Calculated properties

r2SCAN gives GaAlO3 [Pna21] (remark: signs depend on the cell's orientation) a piezoelectric strain coefficient (d15) of -6.3 pC/N, a piezoelectric strain coefficient (d24) of -2.9 pC/N, a piezoelectric strain coefficient (d31) of -0.1 pC/N, a piezoelectric strain coefficient (d32) of 1.7 pC/N and a piezoelectric strain coefficient (d33) of -2.5 pC/N. r2SCAN gives Mo68Ni18P14 metallic glass (remark: a learned potential made the glass; this method failed its lab check) a total thermal conductivity at 300 K of 6.08 W/(m K), an electronic thermal conductivity at 300 K of 5.34 W/(m K) and a vibrational thermal conductivity at 300 K of 0.74 W/(m K). r²SCAN+rVV10 gives Tl2CdSnTe4 [I-42m] a net magnetic moment of 0.00 μB/atom. r²SCAN+rVV10 predicts that C8H9BO5 [P-1] has an electron mass (at 3° from a) of 2.1 m_e, an electron mass (at 10° from the normal to the ab plane) of 11 m_e and an electron mass (normal to the ac plane) of 20 m_e. r²SCAN+rVV10 shifted to the HSE06 gap predicts that BaSrCdSbP [Cmc21] has a refractive index at 589 nm (along a) of 3.55, a refractive index at 589 nm (along b) of 3.55 and a refractive index at 589 nm (along c) of 3.75. r²SCAN shifted to the HSE06 gap predicts that K3TcO3 [Cmcm] has a refractive index at long wavelengths of 1.83, an electronic permittivity of 3.33, a refractive index at 589 nm of 1.89, a birefringence at long wavelengths of 0.078, a birefringence at 589 nm of 0.122 and a Abbe number of 17. RPA+ on r²SCAN's orbitals gives Ag_{i} migration in wurtzite aluminum nitride (1+ charge state) (remark: this method missed its lab check) a migration barrier (within the (0 0 1) plane) of 1.02 eV. r²SCAN shifted to the HSE06 gap predicts that Tl4Mg3SnF12 [Im-3m] has an onset of direct absorption at 10 per μm of 4.44 eV, a direct absorption at 589 nm of 0.00 per μm and an efficiency of an ideal solar cell 0.5 μm thick by direct absorption of 0.0 %.